Formula	Space group	System	Functional	Remark	Result
ordered Mg0.5Hg0.5S	P3m1	-	r2SCAN meta-GGA	-	specific heat at 300 K 0.316 J/(g K)
MgOs3B4	Cmcm	-	HSE06 + SOC	-	undoped Seebeck coefficient (c, 300 K) 0 μV/K; undoped Seebeck coefficient (c, 600 K) -4 μV/K; undoped Seebeck coefficient (c, 900 K) -5 μV/K
YGaH6	R-3m	-1% biaxial strain in the (0001) plane	DFT (PBEsol)	-	lowest optical phonon at the zone centre (negative if imaginary) 135.4 cm⁻¹
Co4Ir	I4/m	-	r2SCAN meta-GGA	-	volume 11.8 Å³/atom
Ge2STe	Cm	+1.5% biaxial strain in the (100) plane, other dimensions held	SevenNet-l3i5 (machine-learned potential)	doubtful: it relaxed to a cell whose proportions differ from the given one's by over 8%; without LO-TO splitting	top optical phonon 210 cm-1
I4/mmm Ba2ZnN2(001) on R-3m LiRhO2(10-14)	-	-	r²SCAN+rVV10	-	work of separation 1.33 J/m²; shortest distance across 2.17 Å; interface dipole -3.04 eV
CeIrSi3	I4mm	-	r2SCAN meta-GGA	-	mean Bader charge (Ce) 1.56 e; mean Bader charge (Ir) -2.34 e; mean Bader charge (Si) 0.26 e
HfVSi2O7	C2	-	r²SCAN+U and HSE06	signs depend on the cell's orientation	piezoelectric strain coefficient (d14) -2.4 pC/N; piezoelectric strain coefficient (d16) 0.2 pC/N; piezoelectric strain coefficient (d21) 0.6 pC/N; piezoelectric strain coefficient (d22) 0.2 pC/N; piezoelectric strain coefficient (d23) 0.4 pC/N; piezoelectric strain coefficient (d25) -1.6 pC/N
MgCu2-type SrAl2	-	-	r2SCAN meta-GGA	-	wavelength (dip in reflectance) 520 nm; reflectance (dip in reflectance) 51 %
full-Heusler Co2MnSi	-	Ge as a dilute alloying solute	r2SCAN meta-GGA	it replaces Si	heat of solution at saturation 0.04 eV; change of volume 2.4 Å³ per solute atom
C6H2PO2F5	P21	-	r²SCAN+rVV10	-	mean electron mass 5.90 m_e
MgSb2Se4	C2/m	-	r²SCAN+rVV10	-	mean electron mass 0.19 m_e